Calculated properties

formula, symmetry, theory, result
ZrN(100)/TiC(100), -, r²SCAN+rVV10, work of separation 1.74 J/m^2; minimum interfacial distance 2.48 angstrom; junction contact potential -2.41 eV
monoclinic Cs2Hg2Br2ICl3, Pm, PBEsol, average volume per atom 40.6 Å³ per atom